According to r²SCAN, Dion–Jacobson perovskite Nb<sub>3</sub>Sr<sub>2</sub>RbO<sub>10</sub> has an effective hole mass parallel to the ab plane of 2.4 m₀.

At the r2SCAN+rVV10 level, monoclinic yttrium gallium telluride (Y<sub>5</sub>GaTe<sub>5</sub>) (C2/m, #12) shows an atomic volume of 31.0 Å^3/atom.

According to r²SCAN, orthorhombic Ca-Y-Ag compound Ca<sub>2</sub>YAg<sub>3</sub> (Cmmm, #65) has a mean Bader charge on calcium atoms of 1.34 e, a mean Bader charge on yttrium atoms of 1.58 e and a mean Bader charge on silver atoms of -1.42 e.

According to r²SCAN, hexagonal AlLuCO (P6<sub>3</sub>mc, #186) has an abs(C<sub>Q</sub>) for O of 1.26 MHz and a frequency of the uppermost O NQR line of 0.377 MHz.

According to HSE, monoclinic zirconium titanium nitride (Zr<sub>2</sub>TiN<sub>2</sub>) (C2/m, #12) has a computed E<sub>g</sub> of 0.00 eV.

At the r²SCAN level, ErMn2 (P63/mmc) (remark: 4f levels left out) shows a computed E<sub>g</sub> of 0.00 eV.

According to r²SCAN, tetragonal Sr-Au-Al compound SrAuAl (P4/nmm, #129) has a DOS at E<sub>F</sub> of 0.52 per eV per atom.

At the HSE level, the neutral O vacancy (VO) (4-fold site) in monoclinic sodium lithium iridium oxide (Na<sub>2</sub>Li<sub>2</sub>IrO<sub>4</sub>) (C2/m, #12) (cell size N<sub>atoms</sub> = 27) shows a computed highest occupied to lowest unoccupied eigenvalue gap of 0.788 eV, a total spin magnetic moment of the cell of 3 Bohr magnetons and a maximum local spin moment of 0.633 Bohr magnetons.

At the r²SCAN level, SnGe3O8 (R-3) shows a maximum phonon frequency at Γ (simulation cell) of 752.0 1/cm.

At the HSE level, rhombohedral lead magnesium fluoride (PbMgF<sub>6</sub>) (R-3, #148) shows an electronic contribution to the dielectric constant of 2.21, an index of refraction of 1.49, an optical anisotropy Δn of 0.006, a reflectivity below the band gap of 0.038 and an α<sub>el</sub> of 7.53 Å³ per formula unit.

According to r²SCAN, triclinic rubidium lead oxide (Rb<sub>2</sub>Pb<sub>4</sub>O<sub>7</sub>) (P-1, #2) has a net magnetic moment μ of 0.00 μ_B/atom.

According to DD-RSH-CAM, the O vacancy (VO) in clinoenstatite-type MgGeO<sub>3</sub> (8f site, fractional coordinates 0.12, 0.26, 0.12) (remark: further charges may be stable) has an ε(+2/0) − E<sub>v</sub> of 3.37 eV and an E<sub>c</sub> − ε(+2/0) of 3.26 eV.

At the r2SCAN+rVV10 level, tetragonal TlRbGeI<sub>4</sub> (I4mm, #107) shows a computed E<sub>g</sub> of 0.88 eV.

At the r2SCAN+rVV10 level, tetragonal MnGeOSe (P4/nmm, #129) shows a Δa/a (%) per 1% ΔV/V of 0.38 and a Δc/c<sub>0</sub> in percent at a ΔV/V<sub>0</sub> of 1% of 0.24.

At the r²SCAN level, monoclinic yttrium selenide (Y<sub>5</sub>Se) (Cm, #8) shows a mean Bader charge on yttrium atoms of 0.39 e and a mean Bader charge on selenium atoms of -1.68 e.

At the r²SCAN level, monoclinic VAgAsO<sub>6</sub> (C2/c, #15) (at T = 300 K) shows a size of cubic forces relative to harmonic forces in per cent for classical thermal motion of 14, a four-phonon share of heat-carrying phonon scattering in per cent of 8 and a percentage of lattice thermal conductivity from wave-like tunnelling of 6.